First-principles data

Formula & Space group & System & Method & Result \\
\hline
ordered Al$_{0.5}$In$_{0.5}$SiS$_{3}$ & Cm & - & r2SCAN+D3(BJ) & lowest zone-center optical phonon frequency (negative if imaginary) 64.51 cm^-1 \\
Mo$_{x}$W$_{1-x}$Se$_{2}$ (x = 0.75)/molybdenum ditelluride bilayer & - & - & r2SCAN+rVV10 & areal binding energy 17.2 meV/Å^2; van der Waals gap 3.72 Å; interface dipole 0.0355 eV \\
CuGaSeS & Cc & - & PBEsol & volume 19.8 Å³/atom \\
Ta$_{2}$NbBe$_{9}$ & R$\bar{3}$m & - & r²SCAN & width of the hyperbolic frequency range 0.00 eV; average interband contribution to Im(ε) in the 800–2500 nm range 40 \\
ordered Na$_{0.5}$Li$_{0.5}$AlO$_{2}$ & R$\bar{3}$m & 2/2 SL & PBEsol & orientation-averaged phonon thermal conductivity at 300 K 16.97 W/mK; κ$_{lat}$ ⊥ c at 300 K 22.18 W/mK; lattice thermal conductivity in the c direction at 300 K 6.547 W/mK; orientation-averaged phonon thermal conductivity at 300 K for isotopically pure material 17.30 W/mK \\
La$_{2}$Pd$_{3}$CuP$_{4}$ & P$\bar{4}$m2 & - & r²SCAN & shear modulus G 47.2 GPa; elastic modulus (E) 126 GPa; Poisson coefficient 0.33; density ρ 7.33 g/cc; bulk modulus (K) 126 GPa; A$_{U}$ 0.18 \\
Sc2Co5InSi2 & P4/mbm & - & r²SCAN & Bader volume averaged over Sc sites 10.5 Å3; Bader volume averaged over Co sites 15.0 Å3; Bader volume averaged over In sites 17.8 Å3; Bader volume averaged over Si sites 12.1 Å3 \\
K$_{3}$Ca$_{2}$H$_{7}$ & I4/mmm & - & r²SCAN & r²SCAN bandgap excluding SOC 3.71 eV \\
CaAl2Si3O10·2H2O & Cc & - & r²SCAN & elastic stiffness C46 2.3 GPa \\
NbRh$_{2}$Zn & I4/mmm & - & PBEsol & θ$_{D}$ from elastic constants 385.1 K \\
ordered Hf$_{0.25}$Ti$_{0.25}$Zr$_{0.5}$S$_{1.5}$Se$_{0.5}$ & Cm & - & r²SCAN & orientationally averaged effective hole mass (harmonic average) 0.308 mₑ \\
Sc$_{2}$AgZn$_{3}$ & Pmm2 & - & r²SCAN & volume 17.7 Å³/atom \\